Calculated properties

Task: estimate the WC result for a neutral vacancy on the Zn sublattice (site 1 of 3) in ordered Cd0.25Zn0.75Te (P1) (32-atom supercell).
Answer: calculated largest Eg near the Fermi energy 1.159 eV and calculated energy gap between occupied and unoccupied states 0.000 eV

Q: What does HSE06 give for a neutral Al vacancy (next to 4 Sb) in GaAlAsSb (P-4m2) (32-atom cell)?
A: The calculated largest Eg near the Fermi energy is 0.542 eV and the calculated energy gap between occupied and unoccupied states is 0.000 eV.